* tetragonal Ta-Cu-Al compound TaCu2Al3 (P4mm, No. 99): HSE06 density of states N(E) averaged over approximately E_F ± 0.2 eV 0.416 states/eV per atom